Computed values

amorphous In56Sn24Zn20 oxide | r²SCAN+rVV10 (remark: a learned potential made the glass) | density d 6.65 g/cm3
NaAu3HfTe4 [P-43m] | DFT (LDA) | hole effective mass (harmonic mean over directions) 0.342 m₀
YPd2Si2 [I4/mmm] | DFT (r2SCAN) | CIE 1976 lightness 77 | a* value 3 | CIELAB yellow-blue coordinate b* 12 | chroma C* 12
CaGaYZn [F-43m] | DFT (r2SCAN) | volume-normalized absorption cross section of a small nanosphere in water (400–700 nm) 13 μm²/μm³ | volume-normalized absorption cross section of a small nanosphere in water (700–1350 nm) 8.9 μm²/μm³
AlFe6Nb4Si [P-3m1] | DFT (r2SCAN) | bulk modulus B0 170 GPa
Cs5LiFe2F12 [R-3m] | hybrid DFT (HSE06) | maximum absolute local magnetic moment on Fe (atomic-sphere integration) 4.09 μB | maximum absolute local magnetic moment on F (atomic-sphere integration) 0.10 μB
CeGa2 [P6/mmm], (10-10) surface, outermost layer a half-occupied layer of Ce, subsurface Ga | DFT (r2SCAN) | surface energy γ 1.35 J/m2
Cu2GaAlSe4 [I-4], at 600 K | DFT (r2SCAN) | third-order force as a percentage of the second-order force for classical thermal displacements 29 | 4ph percentage of the scattering rate of heat-carrying modes 25 | coherence contribution to lattice thermal conductivity in percent 5
BaCaTa2O6 [P4/mmm], neutral O vacancy (6-fold site), 30-atom cell, from the pure elements | DFT (r2SCAN) (remark: doubtful: a label or description may not fit the structure that was computed) | formation enthalpy 6.73 eV
Au6Ba2SnZn [C2/m] | DFT (r2SCAN) | resistivity–mean free path product along the worst axis 48.4 ×10⁻¹⁶ Ω m²
BaLiS3Sm [Pnma] | r²SCAN shifted to the HSE06 gap | RI (long-wavelength limit) 2.26 | high-frequency dielectric constant 5.09 | RI at 589 nm 2.37 | double refraction at long wavelengths 0.070 | Δn at 589 nm 0.090 | direct absorption edge (α = 1 μm⁻¹) 3.17 eV
BCo4U [P6/mmm], (10-12) surface, outermost layer Co, subsurface CoB | DFT (r2SCAN) | workfunction 4.21 eV
Ag2WS4 [P-42m] | r²SCAN+rVV10 | average net Bader charge per Ag atom 0.42 e | average net Bader charge per W atom 1.73 e | average net Bader charge per S atom -0.64 e
CaLa2FeO6 [P-1] | r²SCAN+U | energy above hull (E_hull) 93 meV per atom | ρ_calc 6.05 g/cm3
AgBa4Ir [C2/c] | DFT (r2SCAN) | Ba 5d contribution to N(EF) in states per eV per Ba atom 0.39 | Ir 5d contribution to N(EF) in states per eV per Ir atom 0.11 | Ag 4d contribution to N(EF) in states per eV per Ag atom 0.010
NH4MnPO4·H2O [Pmn21] | r²SCAN+U+rVV10 | energy above hull (E_hull) 0.0 meV per atom | ρ_calc 2.55 g/cm3; vs experiment: density = 2.49 g/cm³ (orthorhombic)